| Crystal | Space group | Theory | Surface energy by the RPA [J/m²] |
|---|---|---|---|
| CsCl-type RuSi | Pm-3m | RPA on RPBE's orbitals, for r²SCAN's lowest face | 2.00 |
| α-ThC2 | C2/c | RPA on RPBE's orbitals, for r²SCAN's lowest face | 1.29 |